{"compound": "Tb2Co(SO4)2(TeO3)2", "space_group": "P-1", "method": "r2SCAN+U", "Curie–Weiss temperature excluding 4f moments [K]": -2.3}